| Compound | Space group | Method | Remark | Result |
|---|---|---|---|---|
| amorphous Sb45Ge6Se49 | - | r2SCAN+rVV10 | a learned potential made the glass | volumetric mass density 5.33 g/cm3 |
| HfBeBi | Cmcm | r2SCAN+rVV10 | - | crystal density 10.55 g/cm3; E_hull (compound itself excluded from the hull) -28 meV/atom; cohesion energy 4.67 eV/atom; DOS(E_F) 0.32 per eV per atom |
| GdLu2Al5O12 | I4122, No. 98 | r2SCAN+rVV10 | - | crystal density 6.51 g/cm3; E_hull (compound itself excluded from the hull) 5 meV/atom; cohesion energy 6.92 eV/atom |
| Mg3Au2Hg2Sb4 | P-3m1 | r2SCAN meta-GGA | - | crystal density 8.182 g/cm3; average nearest-neighbour interatomic distance 2.825 Å; unit-cell edge length a 4.498 Å; lattice constant c 15.70 Å; average Mg-site bond length (first coordination sphere) 3.412 Å |